Simulation summary

| Compound | Space group | Method | Result |
|---|---|---|---|
| heazlewoodite (trinickel disulfide) | - | MS2 | conventional cell volume (hexagonal axes, Z = 3) 196.6 Å³; volume per atom 13.11 Å³ |
| Ir₃Hf₂Mg | P4/mmm | GGA-PBEsol | conventional cell volume 98.47 Å³; number of atoms in the cell 6 |
| ZrSiC₂ | P3m1 | AM05 | conventional cell volume (4 atoms) 52.70 Å³; volume per atom 13.18 Å³ |
| In₂CuLiTe₄ | I-42m | GGA-PBEsol | cell volume V (16 atoms) 492.6 Å³ |
| SiSe₃ | P2₁/m | r2SCAN+rVV10 | cell volume V 200.7 Å³; number of formula units Z 2 |
| Cd4Ta2O9 | P-3c1 | HSE06 hybrid DFT | unit cell volume (30 atoms) 391.2 Å³ |
| HgKCl₃ | Pm-3m | LAK | volume of the conventional unit cell (Z = 1) 151.3 Å³; volume per atom 30.27 Å³ |
| HfPtGa2 | Cmcm | GGA-PBEsol | unit cell volume (16 atoms) 261.2 Å³ |
| SnSe7 | I4/mmm | r2SCAN+rVV10 | cell volume 365.3 Å³; number of atoms in the cell 16 |
| BiInAuNi₃ | P3m1 | PET-OMat-S (machine-learned potential) | unit cell volume (Z = 1) 96.21 Å³ |
| TiK₂Br₂Cl₄ | I4/mmm | r2SCAN+rVV10 | unit cell volume (18 atoms) 484.7 Å³ |
| ReTa₈ | I4/mmm | HSE06 hybrid DFT | volume of the unit cell (Z = 2) 317.5 Å³ |